compound	symmetry	functional	result	expt.
Mg3PdSn	Pmma	r2SCAN	elastic constant (C44) 16.7 GPa; elastic constant (C55) 20.0 GPa; elastic constant (C66) 18.6 GPa	-
RuOsP4	P2/m	r2SCAN	elastic constant (C46) 1.1 GPa	-
SnCaO3	P2_1/c, #14	r2SCAN	elastic constant (C11) 198 GPa; elastic constant (C12) 97.0 GPa; elastic constant (C13) 103 GPa; elastic constant (C22) 191 GPa; elastic constant (C23) 80.1 GPa; elastic constant (C33) 244 GPa	-
C3H8N4O2	P2_1/c, #14	r2SCAN+rVV10	elastic constant (C46) 2.0 GPa	-
VTa2Mg2O8	C2/c, #15	r2SCAN+U	elastic constant (C44) 79.4 GPa; elastic constant (C55) 64.2 GPa; elastic constant (C66) 65.4 GPa; elastic constant (C15) 15.1 GPa; elastic constant (C25) -1.5 GPa; elastic constant (C35) 33.0 GPa	-
CrTe3	P2_1/c, #14	r2SCAN+rVV10	elastic constant (C44) 26.0 GPa; elastic constant (C55) 19.3 GPa; elastic constant (C66) 11.3 GPa; elastic constant (C15) -8.4 GPa; elastic constant (C25) -3.0 GPa; elastic constant (C35) -15.0 GPa	-
Ti6Bi7CaO24	P1, #1	r2SCAN	elastic constant (C45) -0.7 GPa; elastic constant (C46) -0.3 GPa; elastic constant (C56) -3.7 GPa	-
GaNi2Ca	P6_3/mmc, #194	r2SCAN	elastic constant (C11) 177 GPa; elastic constant (C12) 79.4 GPa; elastic constant (C13) 24.5 GPa; elastic constant (C33) 100 GPa; elastic constant (C44) 16.1 GPa	-
C6H16N2O7P2Zn	P-1, #2	r2SCAN+rVV10	elastic constant (C11) 84.3 GPa; elastic constant (C12) 31.6 GPa; elastic constant (C13) 26.7 GPa; elastic constant (C22) 40.6 GPa; elastic constant (C23) 13.7 GPa; elastic constant (C33) 40.6 GPa	-
Sc4CNS2	P-3m1	r2SCAN	elastic constant (C11) 272 GPa; elastic constant (C12) 75.0 GPa; elastic constant (C13) 70.8 GPa; elastic constant (C33) 287 GPa; elastic constant (C44) 104 GPa; elastic constant (C14) -4.0 GPa	-
Eu4As2O	I4/mmm, #139	r2SCAN+rVV10	elastic constant (C11) 132 GPa; elastic constant (C12) 21.8 GPa; elastic constant (C13) 28.0 GPa; elastic constant (C33) 114 GPa; elastic constant (C44) 27.5 GPa; elastic constant (C66) 33.0 GPa	-
VMg4O5	I4/m, #87	r2SCAN+U	elastic constant (C16) -4.0 GPa	-
Ni5Fe2	C2/c, #15	r2SCAN	elastic constant (C11) 282 GPa; elastic constant (C12) 142 GPa; elastic constant (C13) 157 GPa; elastic constant (C22) 336 GPa; elastic constant (C23) 141 GPa; elastic constant (C33) 299 GPa	-
Pd2IrLa8	C2/m, #12	r2SCAN	elastic constant (C46) -2.3 GPa	-
Cu2LaSr3O8	Amm2, #38	r2SCAN	elastic constant (C44) 67.0 GPa; elastic constant (C55) 66.9 GPa; elastic constant (C66) 82.7 GPa	-
La2NiSb4	P-4m2	r2SCAN+rVV10	elastic constant (C11) 125 GPa; elastic constant (C12) 63.2 GPa; elastic constant (C13) 40.9 GPa; elastic constant (C33) 106 GPa; elastic constant (C66) 54.5 GPa	-
CrN	F-43m, #216	r2SCAN	elastic constant (C11) 319 GPa; elastic constant (C12) 173 GPa; elastic constant (C44) 116 GPa	-
Sn3As2Se6	P-3	r2SCAN+rVV10	elastic constant (C11) 49.9 GPa; elastic constant (C12) 32.4 GPa; elastic constant (C13) 26.6 GPa; elastic constant (C33) 48.4 GPa; elastic constant (C44) 20.6 GPa; elastic constant (C14) 8.3 GPa	-
La2SbO2	I4/mmm	r2SCAN	elastic constant (C11) 119 GPa; elastic constant (C12) 55.7 GPa; elastic constant (C13) 39.3 GPa; elastic constant (C33) 102 GPa; elastic constant (C44) 24.6 GPa; elastic constant (C66) 49.7 GPa	-
Y2Se3	C2/m, #12	r2SCAN+rVV10	elastic constant (C11) 93.2 GPa; elastic constant (C12) 22.6 GPa; elastic constant (C13) 27.5 GPa; elastic constant (C22) 95.7 GPa; elastic constant (C23) 28.2 GPa; elastic constant (C33) 74.0 GPa	-
Ti8ON3	C2/m, #12	r2SCAN	elastic constant (C46) -55.6 GPa	-
CrP4	Cc, #9	r2SCAN	elastic constant (C44) 55.5 GPa; elastic constant (C55) 78.3 GPa; elastic constant (C66) 138 GPa; elastic constant (C15) -20.5 GPa; elastic constant (C25) 3.0 GPa; elastic constant (C35) -34.4 GPa	-
GaPtPd2	Fmmm, #69	r2SCAN	elastic constant (C44) 46.6 GPa; elastic constant (C55) 52.5 GPa; elastic constant (C66) 80.7 GPa	-
SnIn2MnO6	R3, #146	r2SCAN+U	elastic constant (C15) 0.6 GPa	-
Ir5Ti4Sc	P4/mmm, #123	r2SCAN	elastic constant (C11) 386 GPa; elastic constant (C12) 121 GPa; elastic constant (C13) 162 GPa; elastic constant (C33) 334 GPa; elastic constant (C44) 83.1 GPa; elastic constant (C66) 73.5 GPa	-
Bi12GeO20	I23	r2SCAN	elastic constant (C11) 128 GPa; elastic constant (C12) 29.4 GPa; elastic constant (C44) 25.2 GPa	C11 = 128 GPa (single crystal, 300 K), C12 = 30.5 GPa (single crystal, 300 K), C44 = 25.5 GPa (single crystal, 300 K)
NiPr2O4	Cmce, #64	r2SCAN+U	elastic constant (C44) 74.3 GPa; elastic constant (C55) 108 GPa; elastic constant (C66) 70.5 GPa	-
CdPt3	Cmmm, #65	r2SCAN	elastic constant (C44) 94.3 GPa; elastic constant (C55) 56.7 GPa; elastic constant (C66) 85.2 GPa	-
Ti6FePd	C2/m	r2SCAN	elastic constant (C44) 69.7 GPa; elastic constant (C55) 52.4 GPa; elastic constant (C66) 58.9 GPa; elastic constant (C15) 1.0 GPa; elastic constant (C25) -22.8 GPa; elastic constant (C35) 12.9 GPa	-
Mo2MgBa3O9	C2, #5	r2SCAN+U	elastic constant (C46) -6.8 GPa	-
Bi2Au3Pd2	P-1, #2	r2SCAN	elastic constant (C44) 21.2 GPa; elastic constant (C55) 37.4 GPa; elastic constant (C66) 14.1 GPa; elastic constant (C14) 13.5 GPa; elastic constant (C15) 0.3 GPa; elastic constant (C16) -8.7 GPa	-
Ga4IrRhSc2	Amm2, #38	r2SCAN	elastic constant (C44) 10.5 GPa; elastic constant (C55) 60.1 GPa; elastic constant (C66) 76.4 GPa	-